DFT results

At the r2SCAN+rVV10 with HSE06 band edges level, F on S's site in GeS2 (space group P42/nmc) shows a zero-phonon energy for hole capture at a centre of charge -1 of 1.35 eV, a dFC (hole capture, initial charge state -1) of 0.54 eV, a mean phonon energy Eph for capture of a hole by the -1 charge state of 25 meV, a lower limit on the Huang–Rhys factor for hole capture by a center of charge -1 of 21.6, a classical activation energy for non-radiative capture of a hole by the defect with charge -1 of 0.31 eV and an emission peak energy for radiative hole capture in charge state -1 of 0.82 eV.
According to r2SCAN with HSE06 band edges, Th on Rb's site in Rb2ThF6 (space group P-62m) has a zero-phonon energy for hole capture at a centre of charge +2 of 7.23 eV, a dFC (hole capture, initial charge state +2) of 0.83 eV, a mean phonon energy Eph for capture of a hole by the +2 charge state of 48 meV, a lower limit on the Huang–Rhys factor for hole capture by a center of charge +2 of 17.1, a classical activation energy for non-radiative capture of a hole by the defect with charge +2 of 12.39 eV and an emission peak energy for radiative hole capture in charge state +2 of 6.40 eV.
At the r2SCAN with HSE06 band edges level, a missing S atom (V_S) in CdMg4S5 (space group I-4m2) (Wyck. 4f, x/a = 0, y/b = 0.5, z/c = 0.05) shows a zero-phonon energy for hole capture at a centre of charge +1 of 1.94 eV, a dFC (hole capture, initial charge state +1) of 1.18 eV, a mean phonon energy Eph for capture of a hole by the +1 charge state of 19 meV, a lower limit on the Huang–Rhys factor for hole capture by a center of charge +1 of 61.9, a classical activation energy for non-radiative capture of a hole by the defect with charge +1 of 0.12 eV and an emission peak energy for radiative hole capture in charge state +1 of 0.76 eV.
At the r2SCAN with HSE06 band edges level, a Zn-on-Sr antisite (Zn_Sr) in ZnSr2O3 (space group Pnma) (4c position, (x, y, z) = (0.22, 0.25, 0.95)) shows a no-phonon line energy for electron trapping by the defect in charge state +1 of 3.60 eV, a reorganisation energy λ for electron capture by a centre of charge +1 of 0.81 eV, an average phonon energy ⟨ħω⟩ for electron trapping at a defect of charge +1 of 48 meV, a lower bound on the Huang–Rhys factor S for electron capture in charge state +1 of 16.8, a classical barrier for nonradiative electron capture in the +1 charge state of 2.41 eV and a photoluminescence peak energy for radiative recombination of a conduction-band electron with the defect in charge state +1 of 2.79 eV.
At the r2SCAN with HSE06 band edges level, a missing Zn atom (V_Zn) in Sn2ZnO5 (space group Cmcm) (remark: further charges may be stable) shows a no-phonon line energy for electron trapping by the defect in charge state -1 of 0.99 eV, a reorganisation energy λ for electron capture by a centre of charge -1 of 0.96 eV, an average phonon energy ⟨ħω⟩ for electron trapping at a defect of charge -1 of 56 meV, a lower bound on the Huang–Rhys factor S for electron capture in charge state -1 of 17.1 and a classical barrier for nonradiative electron capture in the -1 charge state of 0.00 eV.
According to r2SCAN with HSE06 band edges, interstitial H (H_i) in V2Mg3O8 (space group R-3m) has a zero-phonon energy for hole capture at a centre of charge 0 of 3.14 eV, a dFC (hole capture, initial charge state 0) of 1.12 eV, a mean phonon energy Eph for capture of a hole by the 0 charge state of 76 meV, a lower limit on the Huang–Rhys factor for hole capture by a center of charge 0 of 14.7, a classical activation energy for non-radiative capture of a hole by the defect with charge 0 of 0.90 eV and an emission peak energy for radiative hole capture in charge state 0 of 2.01 eV.
According to r2SCAN with HSE06 band edges, Li on Ca's site in parawollastonite (CaSiO3) (space group P21/c) (site 4e at 0.03 0.12 0.25) (remark: further charges may be stable) has a no-phonon line energy for electron trapping by the defect in charge state 0 of 4.74 eV, a reorganisation energy λ for electron capture by a centre of charge 0 of 1.40 eV, an average phonon energy ⟨ħω⟩ for electron trapping at a defect of charge 0 of 69 meV, a lower bound on the Huang–Rhys factor S for electron capture in charge state 0 of 20.1, a classical barrier for nonradiative electron capture in the 0 charge state of 1.99 eV and a photoluminescence peak energy for radiative recombination of a conduction-band electron with the defect in charge state 0 of 3.34 eV.
At the r2SCAN with HSE06 band edges level, F on O's site in Ca4NiO6 (space group R-3c) (remark: further charges may be stable) shows a no-phonon line energy for electron trapping by the defect in charge state +1 of 1.55 eV.
At the r2SCAN+rVV10 with HSE06 band edges level, a Sn-on-Ba antisite (Sn_Ba) in SnBa3TeS4 (space group Cmcm) (4c position, (x, y, z) = (0, 0.05, 0.25)) (remark: further charges may be stable; From another starting structure this defect rearranged the whole cell, so a lower form exists, its energies are upper limits, and its levels may be wrong) shows a no-phonon line energy for electron trapping by the defect in charge state +1 of 2.37 eV, a reorganisation energy λ for electron capture by a centre of charge +1 of 0.59 eV, an average phonon energy ⟨ħω⟩ for electron trapping at a defect of charge +1 of 14 meV, a lower bound on the Huang–Rhys factor S for electron capture in charge state +1 of 41.4, a classical barrier for nonradiative electron capture in the +1 charge state of 1.35 eV and a photoluminescence peak energy for radiative recombination of a conduction-band electron with the defect in charge state +1 of 1.78 eV.
According to r2SCAN+rVV10 with HSE06 band edges, interstitial Se (Se_i) in Cd3Se2S (space group Cc) has a no-phonon line energy for electron trapping by the defect in charge state +1 of 1.23 eV, a reorganisation energy λ for electron capture by a centre of charge +1 of 0.31 eV, an average phonon energy ⟨ħω⟩ for electron trapping at a defect of charge +1 of 22 meV, a lower bound on the Huang–Rhys factor S for electron capture in charge state +1 of 14.4, a classical barrier for nonradiative electron capture in the +1 charge state of 0.67 eV and a photoluminescence peak energy for radiative recombination of a conduction-band electron with the defect in charge state +1 of 0.92 eV.
At the r2SCAN with HSE06 band edges level, substitutional Mn on the Mg site (Mn_Mg) in GaMg2AgS4 (space group I-42m) shows a no-phonon line energy for electron trapping by the defect in charge state +1 of 2.80 eV, a reorganisation energy λ for electron capture by a centre of charge +1 of 0.24 eV, an average phonon energy ⟨ħω⟩ for electron trapping at a defect of charge +1 of 37 meV and a photoluminescence peak energy for radiative recombination of a conduction-band electron with the defect in charge state +1 of 2.56 eV.
According to r2SCAN with HSE06 band edges, substitutional Co on the Zn site (Co_Zn) in petedunnite (ZnCaSi2O6) (remark: further charges may be stable) has a zero-phonon energy for hole capture at a centre of charge -1 of 5.40 eV, a dFC (hole capture, initial charge state -1) of 1.22 eV, a mean phonon energy Eph for capture of a hole by the -1 charge state of 67 meV, a lower limit on the Huang–Rhys factor for hole capture by a center of charge -1 of 18.2, a classical activation energy for non-radiative capture of a hole by the defect with charge -1 of 3.56 eV and an emission peak energy for radiative hole capture in charge state -1 of 4.18 eV.
At the r2SCAN with HSE06 band edges level, a missing K atom (V_K) in AgK2Sb3O9 (space group Pn-3) (remark: further charges may be stable) shows a no-phonon line energy for electron trapping by the defect in charge state 0 of 1.66 eV, a reorganisation energy λ for electron capture by a centre of charge 0 of 0.95 eV, an average phonon energy ⟨ħω⟩ for electron trapping at a defect of charge 0 of 53 meV, a lower bound on the Huang–Rhys factor S for electron capture in charge state 0 of 17.9, a classical barrier for nonradiative electron capture in the 0 charge state of 0.13 eV and a photoluminescence peak energy for radiative recombination of a conduction-band electron with the defect in charge state 0 of 0.71 eV.
At the r2SCAN with HSE06 band edges level, a missing Sr atom (V_Sr) in CaSr2O3 (space group P-3m1) shows a no-phonon line energy for electron trapping by the defect in charge state -1 of 3.57 eV, a reorganisation energy λ for electron capture by a centre of charge -1 of 1.00 eV, an average phonon energy ⟨ħω⟩ for electron trapping at a defect of charge -1 of 44 meV, a lower bound on the Huang–Rhys factor S for electron capture in charge state -1 of 22.9, a classical barrier for nonradiative electron capture in the -1 charge state of 1.66 eV and a photoluminescence peak energy for radiative recombination of a conduction-band electron with the defect in charge state -1 of 2.57 eV.
At the r2SCAN with HSE06 band edges level, substitutional N on the O site (N_O) in KTaP4O13 (space group P212121) (Wyckoff position 4a (0.01, 0.27, 0.51)) shows a no-phonon line energy for electron trapping by the defect in charge state 0 of 3.26 eV, a reorganisation energy λ for electron capture by a centre of charge 0 of 1.44 eV, an average phonon energy ⟨ħω⟩ for electron trapping at a defect of charge 0 of 89 meV, a lower bound on the Huang–Rhys factor S for electron capture in charge state 0 of 16.1, a classical barrier for nonradiative electron capture in the 0 charge state of 0.58 eV and a photoluminescence peak energy for radiative recombination of a conduction-band electron with the defect in charge state 0 of 1.83 eV.
At the r2SCAN with HSE06 band edges level, a Si-on-Li antisite (Si_Li) in Li3NaSiO4 (space group I41/a) (frac. coords [0.03, 0.09, 0.56], Wyckoff symbol 16f) (remark: further charges may be stable) shows a zero-phonon energy for hole capture at a centre of charge +1 of 3.61 eV, a dFC (hole capture, initial charge state +1) of 2.06 eV, a mean phonon energy Eph for capture of a hole by the +1 charge state of 62 meV, a lower limit on the Huang–Rhys factor for hole capture by a center of charge +1 of 33.1, a classical activation energy for non-radiative capture of a hole by the defect with charge +1 of 0.29 eV and an emission peak energy for radiative hole capture in charge state +1 of 1.55 eV.